{"compound": "TlBr", "space_group": "No. 63", "method": "r2SCAN+rVV10", "electron m* (∥ c) [mₑ]": 0.28, "me*[100] [mₑ]": 0.30, "effective electron mass in the b direction [mₑ]": 0.32, "experiment": "TlBr (CsCl structure, Pm-3m): electron mass 0.525 m_e (polaron mass, R point); TlBr (Pm-3m): electron mass 0.52 m_e (polaron mass, cyclotron resonance)"}
{"compound": "4H-SiC", "system": "defect pair of a C-on-Si antisite and interstitial O", "method": "HSE06", "remark": "C_Si–O_i(+3) can rearrange into a lower defect; the host may rearrange around C_Si–O_i(+3); C_Si–O_i(+1) can rearrange into a lower defect; C_Si–O_i can rearrange into a lower defect", "(+3/+1) charge transition level above the VBM [eV]": 0.14, "(+3/+1) charge transition level below the CBM [eV]": 3.00}
{"compound": "RuRhPt6", "space_group": "No. 12", "method": "r²SCAN", "mean net atomic charge of Ru from Bader analysis [e]": 0.54, "mean net atomic charge of Rh from Bader analysis [e]": 0.27, "mean net atomic charge of Pt from Bader analysis [e]": -0.14}
{"compound": "SrAu6In4", "space_group": "No. 174", "system": "(11-20) slab, terminated by a half layer of In, with In and Au beneath and, on the other side, terminated by a half layer of In, with SrIn beneath", "method": "r²SCAN", "surface energy averaged over both terminations [J m⁻²]": 0.69, "average isotropic surface stress (positive = tensile) [N/m]": 0.7}
{"compound": "Cu6GaGe", "space_group": "No. 187", "method": "r²SCAN", "Drude plasma energy ħΩ_p [eV]": 7.42, "root mean square (RMS) electron velocity on the Fermi surface [×10⁵ m/s]": 9.36, "resistivity–mean free path product (ρλ) [×10⁻¹⁶ Ω m²]": 8.72, "minimum plasma frequency [eV]": 7.13, "maximum plasma frequency [eV]": 7.96, "figure of merit ρλ along the optimal transport axis [×10⁻¹⁶ Ω m²]": 7.79}
{"compound": "Y2InGaAl3N7", "space_group": "Cm", "method": "GW (G₀W₀@r2SCAN)", "calculated minimum direct band gap [eV]": 2.996}
{"compound": "Be2GeSiN4", "space_group": "No. 82", "system": "at 600 K", "method": "r²SCAN", "frequency at 50% cumulative lattice thermal conductivity for 100 nm grains [cm⁻¹]": 186, "frequency at 90% cumulative lattice thermal conductivity for 100 nm grains [cm⁻¹]": 525}
{"compound": "B2 TbZn", "system": "(100) slab, Zn-terminated, with Tb beneath", "method": "r²SCAN", "work function [eV]": 4.23}
{"compound": "wolframite InNbO4", "system": "Pd at the In position, 1 in 4", "method": "r2SCAN+rVV10", "M_tot per cell [μB]": 1, "maximum atom-resolved spin moment [μB]": 0.604}
{"compound": "La4Ge3", "space_group": "No. 220", "method": "r2SCAN+rVV10", "elongation of the crystal's equilibrium form": 1, "flatness of the equilibrium crystal shape": 1, "average surface energy of the equilibrium crystal shape [J m⁻²]": 1.15, "formation energy ΔEf for a 5 nm crystallite [eV per atom]": -0.723, "sphericity of the Wulff shape": 0.98, "A({100})/A_total from the Wulff construction [%]": 6.1}
{"compound": "CoIr3Sb4Te4", "space_group": "No. 146", "method": "HSE06", "calculated minimum direct band gap [eV]": 1.394}
{"compound": "BaPdSe2", "space_group": "No. 63", "method": "r2SCAN+rVV10 shifted to the HSE06 gap", "zero-frequency electronic refractive index": 2.82, "electronic contribution to the dielectric constant": 7.94, "real part of the complex refractive index at 589 nm": 3.33, "birefringence Δn at long wavelengths": 0.465, "birefringence Δn at 589 nm": 1.180, "E_onset (direct absorption, α = 1/μm) [eV]": 1.56}
{"compound": "Lu4V3IrB16", "space_group": "No. 6", "method": "HSE06", "remark": "the magnetic order is undecided", "maximum local moment m_max [μB]": 1.36, "magnetisation μ0M [T]": 0.00, "lowest energy among non-FM spin configurations, referenced to FM [meV per magnetic atom]": -53}
{"compound": "hexagonal WS2 (0001) on a cubic PbSe (111) substrate", "method": "r2SCAN+rVV10 with HSE06 band edges", "Ev(WS2) - Ev(PbSe) [eV]": -1.08}
{"compound": "MgHfB4", "space_group": "P6/mmm", "method": "r²SCAN", "remark": "metallic, and in good metals electrons carry most of the heat", "Wiedemann–Franz estimate of κe at room temperature [W/m·K]": 100, "ratio of bulk modulus to shear modulus": 1.23, "speed of longitudinal sound waves [km s⁻¹]": 7.54, "sound velocity vT (shear mode) [km s⁻¹]": 4.71, "mean sound speed [km s⁻¹]": 5.19, "θ_Debye [K]": 722, "amorphous limit of the lattice thermal conductivity [W/m·K]": 2.1}
{"compound": "KAgF3", "space_group": "No. 62", "method": "r²SCAN", "44 component of the elastic stiffness tensor in Voigt notation [GPa]": 16.2, "55 component of the elastic stiffness tensor in Voigt notation [GPa]": 21.8, "66 component of the elastic stiffness tensor in Voigt notation [GPa]": 11.8}